- GaN (space group P63mc), Hf migration by the interstitial mechanism, wurtzite, charge +4: r2SCAN (remark: In r2SCAN a form with the displaced host atom further from the guest, or the host further rearranged, lies up to 0.2 eV below the lowest compact form) migration barrier in the (0 0 1) plane 1.62 eV, Em (3D, upper bound) 2.24 eV